Simulation summary

SrPdP$_{6}$ (C2/m, no. 12)
functional: r2SCAN shifted to the HSE06 gap
refractive index at long wavelengths: 3.60
electronic permittivity: 13.0
refractive index at 589 nm: 3.20
birefringence at long wavelengths: 1.013
birefringence at 589 nm: 0.952
onset of direct absorption at 1 per μm: 0.79 eV